First-principles data

Task: estimate the r2SCAN result for tetragonal WSi₂.
Answer: cell volume V (6 atoms) 80.88 Å³ and volume per atom 13.48 Å³

Q: What does MACE-MPA-0 (machine-learned potential) give for Al3 Ga1 N6 Y2 (P6̄m2)?
A: The cell volume V is 156.3 Å³, the number of formula units Z is 1 and the volume per atom is 13.03 Å³.